With r2SCAN+rVV10, we obtain for Sb2OSe2 [C2/m] an in-plane electron mass of 2.5 m_e, an electron effective mass for density of states calculations of 1.2 m_e, a NC (300 K) of 3.3e+19 cm^-3, a spacing of the two lowest CBs of 0.54 eV, a valence-band hole effective mass of 1.2 m_e and an in-plane mh* of 1.0 m_e.
Calculations on holes in Cu2HgGeSeS3 [Cm] with HSE06+SOC yield an absolute Seebeck coefficient S(T = 900 K) at doping level N = 1e+18 cm⁻³ of 652 μV K⁻¹, an absolute Seebeck coefficient S(T = 900 K) at doping level N = 1e+19 cm⁻³ of 516 μV K⁻¹, an absolute Seebeck coefficient S(T = 900 K) at doping level N = 1e+20 cm⁻³ of 325 μV K⁻¹ and an absolute Seebeck coefficient S(T = 900 K) at doping level N = 1e+21 cm⁻³ of 156 μV K⁻¹.
Calculations on Co2Cu [P-3m1] with r2SCAN yield a density of states at the Fermi energy of 0.51 per eV per atom.
Calculations on TaW5 [C2/m] with r2SCAN yield a formation energy of -0.08 eV/atom.
Calculations on K2LiTiAs2 [Ibam] with r2SCAN+rVV10 yield a spacing between the uppermost valence band and the next one of like spin of 0.00 eV.
With r2SCAN+rVV10, we obtain for Ga2(SO4)(TeO3)(OH)2 [P2_1/m] a linear pressure coefficient of Eg of 92.2 meV/GPa, a calculated change in band gap per unit volumetric strain of -4.80 eV, a calculated logarithmic volume derivative of the minimum direct bandgap of -4.69 eV and a bulk modulus −V(∂P/∂V) of 52.1 GPa.
With r2SCAN0, we obtain for BaAu2SnS4 [I222] a calculated band-gap energy of 2.59 eV.
Calculations on RhZn13 [C2/m] with r2SCAN yield a lightness (L*) of 86, an a* value of 0.00, a CIELAB b* of -1 and a C* value in CIELAB color space of 1.
With r2SCAN, we obtain for PrMgRh [Pnma] an intensity reflection coefficient at 450 nm of 57 %, an intensity reflection coefficient at 550 nm of 57 %, an intensity reflection coefficient at 633 nm of 54 % and an intensity reflection coefficient at 650 nm of 53 %.
With r2SCAN+U, we obtain for Sm2V2O7 [Fd-3m] (remark: 4f moments left out) a net magnetic moment μ of 0.18 μ_B/atom.
Calculations on holes in Mg2Ga2Se5 [P-3m1] with HSE06+SOC yield a maximum power factor divided by relaxation time at room temperature with a Seebeck coefficient magnitude of at least 100 μV/K of 2.5 ×10¹⁰ W/(m K² s).
With r2SCAN, we obtain for Sc2RhCuIn4 [Amm2] a stiffness matrix element C11 of 123 GPa, a stiffness matrix element C12 of 98.2 GPa, a stiffness matrix element C13 of 70.5 GPa, a stiffness matrix element C22 of 131 GPa, a stiffness matrix element C23 of 61.7 GPa and a stiffness matrix element C33 of 156 GPa.